Calculations on MgTa2C (#194) with r2SCAN meta-GGA yield a cell volume of 125.0 Å³, a number of atoms in the cell of 8 and a volume per atom of 15.63 Å³.
With r2SCAN meta-GGA, we obtain for Ti2CrSi6 (#21) a cell volume V of 236.9 Å³ and a number of formula units Z of 2.